DFT results

crystal	symmetry	theory	heat of formation [eV per atom]
Au12Cu3Zn	P4/mmm	DFT-PBEsol	-0.05
Ti4MnTe8	R-3m	r2SCAN+rVV10	-0.77
Ba3Se4I2	C2/c	r2SCAN+rVV10	-1.80
Hf3Mo2WN6	R32	DFT-r2SCAN	-0.98
GaLaTe3	P-1	r2SCAN+rVV10	-1.10
CdNa2Ge2S6	Cc	revPBE+D3	-0.73
Cu6PtPd5	Cmmm	DFT-r2SCAN	-0.13
CoRu2Nb	Pmm2	SOGGA	-0.14